- orthorhombic Sr2IrSi [Amm2]: r2SCAN+rVV10 net magnetic moment 0.00 μB per formula unit